Compound & Case & Theory & Maximum S²σ/τ at room temperature [×10¹⁰ W/(m K² s)] & Maximum S²σ/τ at 600 K [×10¹⁰ W/(m K² s)] & Maximum S²σ/τ at 900 K [×10¹⁰ W/(m K² s)] \\
\hline
wurtzite-derived Zn₃MoN₄ & hole transport & HSE06 + SOC & 7.4 & 19 & 28 \\